NbNi9Sb2 [P4/mmm] / DFT-r2SCAN / electron occupation of the 4d subshell per niobium atom: 4.3 / mean energy of the filled niobium 4d states measured from the Fermi level: -3.73 eV / electron occupation of the 3d subshell per nickel atom: 8.9 / mean energy of the filled nickel 3d states measured from the Fermi level: -2.24 eV / electron occupation of the 5s subshell per antimony atom: 1.6 / mean energy of the filled antimony 5s states measured from the Fermi level: -11.11 eV
Pd₂USe₄ [I4₁/a] / DFT-r2SCAN / calculated bandgap energy: 0.5 eV
LaRhZn [Pnma] / DFT-r2SCAN / elastic stiffness C11: 104 GPa / elastic stiffness C12: 80.3 GPa / elastic stiffness C13: 66.0 GPa / elastic stiffness C22: 126 GPa / elastic stiffness C23: 73.8 GPa / elastic stiffness C33: 123 GPa
GeTe(112̄0) (R3m)/C(100) (Fd3̄m) interface, lattice match 3 / r²SCAN+rVV10 / d_min (film–substrate): 2.02 Å
Hf₃Pd₄Ge₄ [Immm] / the bands' velocities (r²SCAN, with PBEsol's spin-orbit correction) / ω_p (r2SCAN + SOC correction, if any): 1.89 eV
Ga₂NP [R3m], +3% biaxial strain in the (0001) plane / DFT-r2SCAN / atomic volume: 16 Å^3/atom
In₂AlPAs₂ [P3m1] / MS1 / atomic volume: 26 Å^3/atom
BaCa2PbCl8 [P2/m] / r²SCAN+rVV10 / electron effective mass along [101̄]: 0.55 m_e / electron effective mass along [101]: 5.0 m_e / electron effective mass along b: 13 m_e